compound	space group	system	functional	remark	result	experiment
ordered Hf0.5Zr0.5O2	#7	La–Sc complex (La_Zr–Sc_Hf), an ordered alloy	r2SCAN	the host may rearrange around La_Zr–Sc_Hf(+1)	transition level above valence band (+1/0) 0.00 eV	-
chalcopyrite CdSiAs2	I-42d	-	PBEsol+D3(BJ)	-	computed smallest direct gap 0.551 eV	band gap = 1.6 eV (chalcopyrite, 298 K)
Si(110) covered by Sc3Si5, with segregated Ge	-	-	r2SCAN	-	interface energy 0.82 J/m²	-
ZnPd7	#225	-	r2SCAN	-	bulk modulus 179 GPa	-